* Cr2RhN (R3m): r2SCAN hull distance 112 meV per atom, cohesive energy (E_coh) 4.69 eV per atom, density of states at the Fermi level 0.56 per eV per atom, unrenormalised electronic heat capacity coefficient 5.28 mJ/(mol K²), calculated density 8.23 g/cm³
* Ti2NbTe6 (C2/m): r²SCAN+rVV10 hull distance 27 meV per atom, cohesive energy (E_coh) 4.22 eV per atom, density of states at the Fermi level 0.42 per eV per atom, unrenormalised electronic heat capacity coefficient 8.91 mJ/(mol K²), calculated density 6.28 g/cm³, ΔEf with SOC -0.704 eV per atom
* tetragonal FeNi12Ge3 (No. 123): r2SCAN hull distance 9 meV per atom, cohesive energy (E_coh) 4.72 eV per atom, density of states at the Fermi level 0.50 per eV per atom, unrenormalised electronic heat capacity coefficient 19.0 mJ/(mol K²), calculated density 9.23 g/cm³
* orthorhombic ScNiAl2 (No. 63): r2SCAN hull distance 0.0 meV per atom, cohesive energy (E_coh) 4.65 eV per atom, density of states at the Fermi level 0.40 per eV per atom, unrenormalised electronic heat capacity coefficient 3.80 mJ/(mol K²), calculated density 4.15 g/cm³